According to r²SCAN, Pd3Pt4Zn2 (C2/m, monoclinic) has an unscreened Drude ħω_p of 5.58 eV, a minimum Drude plasma frequency over polarization directions of 3.88 eV, a lowest volume plasmon energy Ep of 23.04 eV, a −Re(ε)/Im(ε) at a wavelength of 633 nm of 0.73, a fraction of incident sunlight absorbed by an opaque specimen of 28 % and a luminous transmittance T_lum for a 10 nm thin film of 25 %.

According to r²SCAN, Pd6CuGa2 (P42/mnm, tetragonal) has an unscreened Drude ħω_p of 5.42 eV, a minimum Drude plasma frequency over polarization directions of 5.06 eV, a −Re(ε)/Im(ε) at a wavelength of 633 nm of 0.45, a fraction of incident sunlight absorbed by an opaque specimen of 34 %, a luminous transmittance T_lum for a 10 nm thin film of 27 % and a hyperbolic bandwidth of 0.00 eV.

According to r²SCAN+rVV10, CaLaY2Te4 (P2/m, monoclinic) has an unscreened Drude ħω_p of 4.14 eV, a minimum Drude plasma frequency over polarization directions of 3.89 eV, a lowest volume plasmon energy Ep of 15.19 eV, a fraction of incident sunlight absorbed by an opaque specimen of 54 %, a luminous transmittance T_lum for a 10 nm thin film of 80 % and a hyperbolic bandwidth of 0.00 eV.

At the r²SCAN level, BaPd4F12 (Im-3m, cubic) shows an unscreened Drude ħω_p of 2.25 eV, a lowest volume plasmon energy Ep of 2.82 eV, an optical transparency window width ΔE above the plasmon of 2.66 eV, a fraction of incident sunlight absorbed by an opaque specimen of 59 %, a luminous transmittance T_lum for a 10 nm thin film of 58 % and an average interband ε₂ between 800 and 2500 nm of 6.7.